Computed values

[MACE-MPA-0 (machine-learned potential)] Rh₄CuAl₃ (Pmmm): energy of formation = -0.9 eV per atom
[r2SCAN meta-GGA] La₅Rh₂Ag (I4/mcm): energy of formation = -0.5 eV per atom
[r2SCAN+D3(BJ)+SOC] Zr₆RhSn (Pm3̄): energy of formation = -0.4 eV per atom
[r2SCAN+D3] δ-yttrium sulfide (P2₁/m): energy of formation = -2.4 eV per atom [experiment: formation enthalpy -1180 kJ/mol, or -2.446 eV/atom (298 K)]
[r2SCAN meta-GGA] Hf₄Cr₂In₅ (P2/m): energy of formation = -0.1 eV per atom
[r2SCAN meta-GGA] rhombohedral lanthanum gallate (R3̄c): energy of formation = -3.0 eV per atom
[r2SCAN meta-GGA] LaSc₃S₆ (P2₁/m): energy of formation = -2.3 eV per atom
[r2SCAN meta-GGA] LiPuO₄ (P2₁/c): energy of formation = -2.4 eV per atom